Computed values

Formula & Symmetry & Functional & Cell volume [Å³] & Number of formula units Z \\
\hline
Cs$_3$Li$_2$P$_2$Rb & #6 & DFT-PBEsol & 263.7 & 1 \\